Task: estimate the r2SCAN result for tin-119 Mössbauer spectra of Sr2Au4ZnSn3 in P-4m2.
Answer: mean isomer shift against CaSnO3 or SnO2 1.86 mm/s

Q: What does r2SCAN give for tin-119 Mössbauer spectra of BaSn5 in Immm?
A: The mean isomer shift against CaSnO3 or SnO2 is 2.47 mm/s.

Task: estimate the r2SCAN result for tin-119 Mössbauer spectra of MnSn2F11 in C2.
Answer: mean isomer shift against CaSnO3 or SnO2 -0.33 mm/s

Task: estimate the r2SCAN result for tin-119 Mössbauer spectra of La2AgSn2 in C2/m.
Answer: mean isomer shift against CaSnO3 or SnO2 1.86 mm/s